formula, symmetry, system, method, third-order anharmonic force in classically sampled thermal configurations as a percent of the harmonic force, 100 × τ_4ph⁻¹/τ_total⁻¹ for heat-carrying modes, percentage contribution of tunneling to thermal conductivity
orthorhombic LuFeO₃, Pnma, T/K = 600, r2SCAN+U, 20, 20, 27
Ga-1212 Sr₂EuCu₂GaO₇, -, T/K = 600, DFT-r2SCAN, 27, 15, 31
zinc fluosilicate, R-3, T/K = 300, DFT-r2SCAN, 14, 12, 5
ordered AgGa₀.₅Al₀.₅S₂, I-4, T/K = 300, DFT-r2SCAN, 21, 33, 13
CuNb2O6, Pbcn, at 600 K, DFT-r2SCAN, 21, 14, 33
Fr₂Ti₂O₅, C2/m, T/K = 300, r2SCAN+U, 16, 14, 8
SrAl₂SiO₃N₂, P2₁2₁2₁, T/K = 600, DFT-r2SCAN, 19, 20, 50
BiCrTeO₆, P-31c, T/K = 300, r2SCAN+U, 13, 8, 6
PdF2, Pa-3, at 300 K, DFT-r2SCAN, 23, 11, 2
PrCd3P3, P63/mmc, at 300 K, DFT-r2SCAN, 22, 16, 6
wurtzite AlSb, P63mc, at 600 K, r2SCAN+rVV10, 24, 34, 0.00
trinickel boride, Pnma, T/K = 300, DFT-r2SCAN, 17, 7, 6
BaP, P-62m, T/K = 300, r2SCAN+rVV10, 23, 5, 5
ordered BaTe₀.₂S₀.₈, C2/m, T/K = 600, r2SCAN+rVV10, 27, 11, 13
LaCoB₃O₇, Cmme, T/K = 600, r2SCAN+U, 16, 11, 18
Na3AgS2, Ibam, at 300 K, DFT-r2SCAN, 27, 18, 13
CaNb₂O₄, Pbcm, T/K = 300, DFT-r2SCAN, 11, 3, 1
BaCaZnBi₂, Cmc2₁, T/K = 300, r2SCAN+rVV10, 21, 9, 6
HoMoB₄, Pbam, T/K = 300, DFT-r2SCAN, 12, 2, 1
Cu₃WO₆, Pa-3, T/K = 300, DFT-r2SCAN, 17, 20, 37
MnSnGeO₆, P4₂nm, T/K = 600, r2SCAN+U, 18, 6, 7
Pr₄NS₃Cl₃, P6₃mc, T/K = 300, DFT-r2SCAN, 16, 28, 40
Cs₃LaY₂S₆, C2/m, T/K = 300, r2SCAN+rVV10, 19, 10, 5
Cd₄BeS₅, I-4, T/K = 300, DFT-r2SCAN, 22, 13, 2